First-principles data

r2SCAN+U run on titanium technetium oxide TiTcO4 in I41md finished: mass per unit volume = 5.38 g/cm^3
r2SCAN+rVV10 run on thallium actinium scandium sulfide Tl4Ac3ScS8 in R-3m finished: occupied Ac 5f band center relative to the valence band maximum = -3.13 eV, 3p-projected electron count per S site in the occupied bands = 4.7, occupied S 3p band center relative to the valence band maximum = -2.19 eV
r2SCAN run on NdNbO4 in C2/c finished: average QTAIM atomic volume of Nd = 15.7 Å³, average QTAIM atomic volume of Nb = 9.9 Å³, average QTAIM atomic volume of O = 13.7 Å³
r2SCAN run on manganese scandium sulfide MnSc2S4 in C2/m finished: average QTAIM atomic volume of Mn = 11.5 Å³, average QTAIM atomic volume of Sc = 10.1 Å³, average QTAIM atomic volume of S = 27.5 Å³
r2SCAN run on Mn3Al5 in I4/mmm, (101) surface, ending in half a plane of Mn over Al finished: electron work function = 4.37 eV
r2SCAN+U run on manganese vanadium fluoride MnVF4 in Cmmm finished: vibrational Helmholtz energy A_vib at 50 K = 49 meV atom⁻¹, vibrational Helmholtz energy A_vib at 100 K = 47 meV atom⁻¹, vibrational Helmholtz energy A_vib at 200 K = 35 meV atom⁻¹, vibrational Helmholtz energy A_vib at 298 K = 14 meV atom⁻¹, vibrational Helmholtz energy A_vib at 600 K = -89 meV atom⁻¹, vibrational Helmholtz energy A_vib at 1000 K = -283 meV atom⁻¹
HSE06 run on indium gallium aluminum arsenide InGa2Al3As6 in Pmm2, neutral As-site vacancy (VAs) (next to 2 Ga and 2 In), 24-atom cell, from the pure elements (remark: doubtful: it includes the strain energy of another functional's geometry) finished: ΔE_f = 3.00 eV
r2SCAN run on AgCuCr4Se8 in F-43m finished: total magnetic moment per atom = 0.76 μ_B/atom
r2SCAN+rVV10 run on CrNbRuSe6 in R3m (remark: the magnetic order is undecided) finished: largest site-resolved magnetic moment = 2.70 μ_B, spontaneous magnetization = 0.00 T, unsigned degree of spin polarisation at E_F = 0.00 %, ferromagnetic stabilization energy relative to the lowest competing magnetic order = -1 meV per magnetic atom
r2SCAN+rVV10 run on C34H28Cl4Cu2N2O8 in P-1 finished: B_0 = 12 GPa
r2SCAN run on copper scandium selenide Cu3ScSe3 in R-3 finished: energy spacing of the two uppermost valence bands = 0.00 eV
HSE06 run on Ti5Pd3 in P4/mmm, (110) surface, 8.2 Å film (remark: doubtful: it includes the strain energy of another functional's geometry) finished: surface energy per unit area = 2.01 J/m²
r2SCAN+U+rVV10 run on lead manganese indium bromide PbMnIn2Br6 in P21/c finished: average net Bader charge per Pb atom = 1.20 e, average net Bader charge per Mn atom = 1.36 e, average net Bader charge per In atom = 0.75 e, average net Bader charge per Br atom = -0.68 e
r2SCAN+rVV10 run on La6BiSb2Se3 in C2/m finished: average net Bader charge per La atom = 1.56 e, average net Bader charge per Bi atom = -1.58 e, average net Bader charge per Sb atom = -1.69 e, average net Bader charge per Se atom = -1.48 e
r2SCAN+rVV10 run on tungsten dioxydifluoride in Cc finished: enthalpy of formation = -2.64 eV atom⁻¹
r2SCAN+U run on SrCaMnWO6 in F-43m finished: first-neighbor distance r(W–O) = 1.91 Å, first-neighbor distance r(Mn–O) = 2.09 Å, first-neighbor distance r(Ca–O) = 2.83 Å, first-neighbor distance r(Sr–O) = 2.83 Å
r2SCAN run on FePdOTe in P4/nmm, at 300 K finished: frequency below which phonons contribute 50% of κ_L = 71 1/cm, frequency below which phonons contribute 90% of κ_L = 259 1/cm
PBEsol run on zinc hafnium nitride ZnHfN2 in I41/amd finished: B_0 = 195 GPa
r2SCAN run on Sr5V3O12F in P63/m, self-trapped hole finished: energy gain upon self-trapping = 0.60 eV, energy level above the valence band maximum = 1.49 eV, lattice distortion energy = 0.89 eV
r2SCAN run on Ni-Ir compound NiIr in P-6m2 finished: intraband plasma frequency = 6.51 eV, Fermi velocity v_F (rms) = 4.24 ×10⁵ m/s, ρλ = 6.37 ×10⁻¹⁶ Ω m², min. plasma freq. = 4.42 eV, highest plasma frequency ω_p in any direction = 7.34 eV, ρ × λ (best axis) = 5.60 ×10⁻¹⁶ Ω m²
r2SCAN run on Sr-Ca-Pd compound Sr2Ca3Pd4 in P21/c finished: closest Pd–Pd contact distance = 2.74 Å, first-neighbor distance r(Ca–Pd) = 2.96 Å, first-neighbor distance r(Sr–Pd) = 3.22 Å
r2SCAN and r2SCAN+rVV10 run on Ba4PdP2 in I-42d (remark: signs depend on the cell's orientation) finished: electronic contribution to the Pockels coefficient r63 = -1.17 pm/V, electronic contribution to the Pockels coefficient r41 = -0.81 pm/V
r2SCAN run on Fe6GeSi in P4/mmm finished: C_abs/V of a small sphere in water (400–700 nm) = 18 μm²/μm³, C_abs/V of a small sphere in water (700–1350 nm) = 5.3 μm²/μm³
r2SCAN run on Ca-Ni-Zn compound CaNi4Zn in F-43m finished: lightness (L*) = 85, CIELAB a* (+ red, − green) = -3, b* coordinate in CIELAB colour space = 9, C* = 10